Simulation summary

1. barium iron chloride Ba2FeCl6 in P21/c: r²SCAN+U+rVV10 energy above hull 0.0 meV/atom, density 3.68 g/cm³
2. Co1 Cu2 S4 Si1 in I-42m: r²SCAN electrons per atom (filled shells, Cu 3d) 9.7, band centre from the valence band top (filled shells, Cu 3d) -2.11 eV, electrons per atom (filled shells, Co 3d) 7.5, band centre from the valence band top (filled shells, Co 3d) -2.98 eV, electrons per atom (filled shells, Si 3p) 2.2, electrons per atom (filled shells, S 3p) 4.8
3. ordered CdSnSb0.5P1.5 in C2, conduction electrons: HSE06 + spin-orbit coupling highest power factor over relaxation time (with a coefficient of at least 100 microvolt per K, 600 K) 2.7 ×10¹⁰ W/(m K² s), highest power factor over relaxation time (with a coefficient of at least 100 microvolt per K, 900 K) 7.2 ×10¹⁰ W/(m K² s)
4. ordered Pt3Al0.5Ga0.5 in Fm-3m, 1 + 1 superlattice: PBEsol density of states within about 0.4 eV of the Fermi level 0.576 states/eV per atom
5. strontium calcium copper oxide SrCaCuO3 in C2/m, at 600 K: r²SCAN median free path (heat carriers) 11 nm, median speed (heat carriers) 3.4 km/s, median lifetime (heat carriers) 3.2 ps
6. I1 In1 Ni1 O6 in P42nm: r²SCAN electrons per atom (filled shells, I 5p) 1.5, band centre from the valence band top (filled shells, I 5p) -7.06 eV, electrons per atom (filled shells, O 2p) 4.9, band centre from the valence band top (filled shells, O 2p) -3.25 eV
7. mercury indium protactinium iodide Hg2In2PaI6 in C2/m: r²SCAN+rVV10 shifted to the HSE06 gap refractive index at long wavelengths 2.20, electronic permittivity 4.84, refractive index at 589 nm 2.31, birefringence at long wavelengths 0.124, birefringence at 589 nm 0.144, onset of direct absorption at 1 per μm 3.51 eV
8. CuPt-ordered InAs0.5P0.5: HSE06 + spin-orbit coupling undoped Seebeck coefficient (600 K) -472 μV/K, undoped Seebeck coefficient (900 K) -306 μV/K
9. Al2SnSe4 in I4/m: r²SCAN+rVV10 hole mass (in the ab plane) 0.65 m_e, hole mass (along c) 3.3 m_e
10. LiVSi2O6 clinopyroxene in C2/c: r²SCAN+U mean spins with what they induce (V) 2 μB
11. NbNiGa intermetallic in P-6m2: r²SCAN electrons per atom (filled shells, Nb 4d) 4.3, band centre from the Fermi level (filled shells, Nb 4d) -2.41 eV, electrons per atom (filled shells, Ni 3d) 8.8, band centre from the Fermi level (filled shells, Ni 3d) -2.23 eV, electrons per atom (filled shells, Ga 4s) 1.1, band centre from the Fermi level (filled shells, Ga 4s) -7.18 eV
12. Ru2Ir3Zn intermetallic in P4/mmm, (110) surface, 5.7 Å film: HSE06 calculated band gap 0.00 eV